First-principles data

YMgPb [I4/mmm] by GGA-PBEsol -> logarithmic mean energy of the phonons that couple 13.1 meV, product of λ and the phonons' mean square energy 51 meV²
LiPdSb [F4̄3m] by GGA-PBEsol -> logarithmic mean energy of the phonons that couple 10.1 meV, London penetration depth without defects 34 nm, coherence length without defects 887 nm, product of λ and the phonons' mean square energy 137 meV²
LiRu₂Si [Fm3̄m] by GGA-PBEsol -> logarithmic mean energy of the phonons that couple 15.5 meV, London penetration depth without defects 30 nm, coherence length without defects 110 nm, spread of the superconducting gap over the Fermi surface 49 %, product of λ and the phonons' mean square energy 275 meV²
Zr₆CuBi₂ [P6̄2m] by GGA-PBEsol -> logarithmic mean energy of the phonons that couple 14.7 meV, London penetration depth without defects 84 nm, coherence length without defects 1890 nm, product of λ and the phonons' mean square energy 109 meV²
SrAuBi [P63mc] by GGA-PBEsol -> logarithmic mean energy of the phonons that couple 7.2 meV, product of λ and the phonons' mean square energy 7 meV²
SrTl₃ [P6₃/mmc] by GGA-PBEsol -> logarithmic mean energy of the phonons that couple 4.9 meV, London penetration depth without defects 54 nm, coherence length without defects 172 nm, spread of the superconducting gap over the Fermi surface 12 %, product of λ and the phonons' mean square energy 37 meV²
Ca2Rh3Sb [R-3m] by GGA-PBEsol -> logarithmic mean energy of the phonons that couple 13.2 meV, London penetration depth without defects 69 nm, coherence length without defects 2572 nm, product of λ and the phonons' mean square energy 79 meV²
TaGa3 [I4/mmm] by GGA-PBEsol -> logarithmic mean energy of the phonons that couple 15.4 meV, product of λ and the phonons' mean square energy 52 meV²
Sr₂RhH₆ [Fm3̄m] by r²SCAN -> logarithmic mean energy of the phonons that couple 49.7 meV, product of λ and the phonons' mean square energy in r2SCAN 2492 meV²
Sc₂Ti₂NbC₂N₃ [R3̄m] by GGA-PBEsol -> logarithmic mean energy of the phonons that couple 41.2 meV, London penetration depth without defects 61 nm, coherence length without defects 222 nm, spread of the superconducting gap over the Fermi surface 37 %, product of λ and the phonons' mean square energy 1213 meV²
NbBeSi [P6̄m2] by GGA-PBEsol -> logarithmic mean energy of the phonons that couple 21.9 meV, London penetration depth without defects 42 nm, coherence length without defects 1549 nm, product of λ and the phonons' mean square energy 368 meV²
Mo₅Re₃ [P4̄m2] by GGA-PBEsol -> logarithmic mean energy of the phonons that couple 17.2 meV, London penetration depth without defects 59 nm, coherence length without defects 13 nm, spread of the superconducting gap over the Fermi surface 32 %, product of λ and the phonons' mean square energy 445 meV²